Computed values

MgTi2O2(PO4)2 [P21/c]
functional: r2SCAN+rVV10
volume of the conventional unit cell: 342.6 Å³
number of formula units Z: 2
volume per atom: 11.42 Å³